First-principles data

| crystal | symmetry | case | method | remark | result |
|---|---|---|---|---|---|
| ytterbium(III) phosphate | No. 88 | at 600 kelvin | DFT (r2SCAN) | - | κph ∥ a 3.8 W m-1 K-1; κph ∥ b 3.8 W m-1 K-1; lattice thermal conductivity κl in the c direction 2.6 W m-1 K-1 |
| Nb2Mo2C3 | No. 12 | - | r²SCAN+DMFT at 600 K with a fixed double counting, paramagnetic | - | band gap of the paramagnetic state from DMFT 0.0 eV; m*/m_band (DMFT) 1.09; Sommerfeld parameter γ per f.u. in dynamical mean-field theory (DMFT) 8.6 mJ/(mol K²); largest equal-time local moment ⟨m_z²⟩^(1/2) from dynamical mean-field theory (DMFT) 1.73 μB; maximum persistent local moment μ_loc (one Cartesian component, paramagnetic DMFT) 0.08 μB |
| CmAs | No. 225 | - | r²SCAN+rVV10 | - | volume dependence of the magnetic moment, ∂ln m/∂ln V 0.01; bulk modulus 76.7 GPa |
| SrLaNi8B2 | P6/mmm | (11-22) surface, no spin | DFT (LDA) | - | work function Φ 3.85 eV |
| BiSiTe3 | R-3 | holes | HSE06 with spin–orbit coupling | - | highest power factor normalised by the relaxation time at 300 K with a Seebeck coefficient of magnitude no less than 100 microvolts per K 4.2 ×10¹⁰ W/(m K² s) |
| CaCr2Al10 | No. 129 | - | DFT (r2SCAN) | metallic, and in good metals electrons carry most of the heat | bulk-to-shear modulus ratio 1.36; longitudinal acoustic velocity 7.22 km/s; shear sound velocity 4.40 km/s; average sound velocity 4.86 km/s; θ_Debye 567 K; amorphous limit of the lattice thermal conductivity 1.4 W m-1 K-1 |
| SrCaCu(PO4)2 | P-1 | (010) surface, ending in O (out of SrO) over PO (out of CaPO2), O, CaO (out of CaPO2), O, Sr (out of SrO) and Cu, from the bulk band edges | hybrid DFT (HSE06) | - | surface electron affinity (EA) 6.20 eV |
| Cs4TeS | P4/mmm | - | r²SCAN+rVV10 | - | V/N 50.5 Å3/atom |